Calculations on the Sc-Ir-Sn compound Sc2Ir5Sn [No. 55] with r2SCAN yield an elastic tensor component C11 of 398 GPa, an elastic tensor component C12 of 133 GPa, an elastic tensor component C13 of 171 GPa, an elastic tensor component C22 of 384 GPa, an elastic tensor component C23 of 158 GPa and an elastic tensor component C33 of 345 GPa.
With r2SCAN, we obtain for the 119Sn Mössbauer parameters of lanthanum tin germanide La2SnGe [No. 11] a tin isomer shift referenced to SnO2 or CaSnO3 of 1.97 mm/s, an electric quadrupole splitting at the tin nucleus of 1.56 mm/s, a Sn-site Vzz of -17.9 ×10²¹ V/m² and a ηQ(Sn) of 0.55.
Calculations on the tin scandium sulfide SnSc4S7 [No. 164] with rVV10 yield a V/N of 22.3 A^3/atom.
Calculations on a germanium vacancy (VGe) in Mg2SnGeN4 [No. 31] with HSE06 yield an E(+4/+3) - E_VBM of 0.17 eV, an E_CBM - E(+4/+3) of 2.56 eV, an E(+3/+2) - E_VBM of 0.37 eV, an E_CBM - E(+3/+2) of 2.36 eV, an E(+2/+1) - E_VBM of 1.37 eV and an E_CBM - E(+2/+1) of 1.36 eV.
Calculations on the (010) surface plane of indium aluminum selenide InAlSe2 [No. 15] (12.1 Å film) with HSE06 yield a specific surface energy of 0.19 J m⁻².
With PBEsol, we obtain for the scandium zirconium tantalum oxide ScZrTaO6 [No. 102] (+2.4% biaxial strain in the (001) plane, other dimensions held) a frequency of the lowest Γ-point optical mode (negative values denote imaginary frequencies) of 50.73 cm^-1.
With r2SCAN, we obtain for the 119Sn Mössbauer parameters of Ca-Zn-Sn compound Ca2Zn5Sn [No. 63] a tin isomer shift referenced to SnO2 or CaSnO3 of 1.91 mm/s, an electric quadrupole splitting at the tin nucleus of 0.62 mm/s, a Sn-site Vzz of -7.46 ×10²¹ V/m² and a ηQ(Sn) of 0.05.
With r2SCAN, we obtain for Tl2Sn2Si2O7 [No. 164] a r²SCAN bandgap excluding SOC of 2.63 eV.
Calculations on a neutral O vacancy in Bi2WO6 [Aea2] (site 8b at 0.23 0.25 0.71, O-rich) with r2SCAN yield a defect formation energy (no ionic relaxation) of 4.18 eV and a change in total magnetic moment of 0.0 μB.
With r²SCAN+rVV10, we obtain for the (101) surface plane of gold iodide AuI [No. 138] (outermost layer half a layer of Au, subsurface I) a mean tensile surface stress (τ11 + τ22)/2 of -0.4 N/m.
Calculations on the Ta-Fe-Rh compound Ta2FeRh [No. 123] with r2SCAN yield a Curie point Tc of 318 K, a mean-field ordering temperature of 382 K, a Weiss temperature θW of 226 K and a magnon bandwidth of 152 meV.
With PET-MAD-S 1.6 (machine-learned potential), we obtain for ZnSiN2 [No. 122] a frequency of the lowest Γ-point optical mode (negative values denote imaginary frequencies) of 186.9 cm^-1.